Within DFT-r2SCAN, SrCa3Au2O4Cl2 (space group Pm) is found to have a ΔE_mix vs. R3̄m Ca₂AuO₂Cl and R3̄m Sr₂AuO₂Cl of 8.028 meV/atom.